First-principles data

[r2SCAN+rVV10] ZnIn₂Se₂S₂ [P1]: occupied Se 4p band centre relative to the VBM = -2.11 eV, S 3p orbital occupancy per atom = 4.8, occupied S 3p band centre relative to the VBM = -2.44 eV
[r²SCAN] Cu₂MnGeTe₂S₂ [C2]: occupied S 3p band centre relative to the VBM = -4.28 eV
[r2SCAN+rVV10] K₄VP₂S₉ [Pna2₁]: occupied S 3p band centre relative to the VBM = -2.28 eV
[r2SCAN+rVV10] KBiSnI₆ [P312]: occupied Sn 5s band centre relative to the VBM = -5.10 eV, Sn 5p orbital occupancy per atom = 1.7, I 5p orbital occupancy per atom = 5.3, occupied I 5p band centre relative to the VBM = -1.76 eV
[r2SCAN+rVV10] LiTlCd2Br6 [C2/c]: occupied Br 4p band centre relative to the VBM = -1.92 eV
[r2SCAN+rVV10] SrLaAuTeSe2 [Cmcm]: occupied Te 5s band centre relative to the VBM = -11.05 eV, Te 5p orbital occupancy per atom = 4.8, occupied Te 5p band centre relative to the VBM = -2.45 eV, Se 4p orbital occupancy per atom = 4.8, occupied Se 4p band centre relative to the VBM = -2.50 eV
[r2SCAN+rVV10] Cs₃Pb₂I₅Cl₂ [I4/mmm]: occupied I 5p band centre relative to the VBM = -1.72 eV, Cl 3p orbital occupancy per atom = 5.7, occupied Cl 3p band centre relative to the VBM = -2.22 eV
[r2SCAN+rVV10] AcI2Cl [Cmcm]: occupied Cl 3p band centre relative to the VBM = -2.46 eV
[r2SCAN+U+rVV10] NaTlNiCl6 [P-31c]: occupied Cl 3p band centre relative to the VBM = -1.45 eV
[r2SCAN+rVV10] NaBaAsS₃ [P2₁/c]: occupied S 3p band centre relative to the VBM = -1.83 eV
[r2SCAN+rVV10] CsCuPS4 [I4/mcm]: occupied S 3p band centre relative to the VBM = -3.12 eV
[r2SCAN+rVV10] AgAl₂Te₃I [Cm]: occupied Te 5p band centre relative to the VBM = -2.84 eV, I 5p orbital occupancy per atom = 5.3, occupied I 5p band centre relative to the VBM = -3.02 eV